First-principles data

vdW-DF-C09 gives α-Si3N4 [P31c] a unit cell volume (28 atoms) of 299.2 Å³.
DFT-HSE06 gives CsMnBiCl6 [#149] a unit cell volume (Z = 1) of 321.7 Å³.
DFT-PBEsol predicts that MnS [#225] (remark: not the ground state) has a unit cell volume of 122.5 Å³, a number of atoms in the cell of 8 and a volume per atom of 15.31 Å³.
DFT-HSE06 gives La2NH3 [Pn-3m] a unit cell volume of 184.0 Å³, a number of formula units Z of 2 and a volume per atom of 15.33 Å³.
r2SCAN+rVV10 gives ZrCl4 [#13] a unit cell volume (10 atoms) of 272.0 Å³ and a volume per atom of 27.20 Å³.
DFT-r2SCAN predicts that TiGeF6 [#9] has a unit cell volume (Z = 4) of 466.9 Å³.
DFT-r2SCAN gives Sc3GaZr3O12 [#146] a unit cell volume (hexagonal axes, Z = 3) of 646.4 Å³.
DFT-HSE06 gives KCO2H [#63] a unit cell volume of 286.5 Å³ and a number of atoms in the cell of 20.
r2SCAN+rVV10 predicts that RbTlP2Se6 [#44] has a unit cell volume (20 atoms) of 573.0 Å³ and a volume per atom of 28.65 Å³.
DFT-r2SCAN gives YB2C2 [#140] a unit cell volume (20 atoms) of 204.6 Å³.
DFT-PBEsol predicts that Ag2CuNTe4 [#112] has a unit cell volume (Z = 2) of 392.4 Å³.
DFT-r2SCAN predicts that LiBaCl3 [#167] has a unit cell volume (hexagonal axes) of 712.8 Å³, a number of atoms in the cell of 30 and a volume per atom of 23.76 Å³.
MACE-MPA-0 (machine-learned potential) predicts that CrSb2 [Fdd2] has a unit cell volume (24 atoms) of 548.4 Å³ and a volume per atom of 22.85 Å³.
DFT-HSE06 gives Hg5S3SeTe [#160] a unit cell volume (hexagonal axes) of 852.5 Å³ and a number of formula units Z of 3.
DFT-r2SCAN gives LuOI [#129] a unit cell volume of 141.5 Å³, a number of atoms in the cell of 6 and a volume per atom of 23.59 Å³.
DFT-PBE predicts that Ge4Sn [#12] has a unit cell volume (20 atoms) of 524.9 Å³.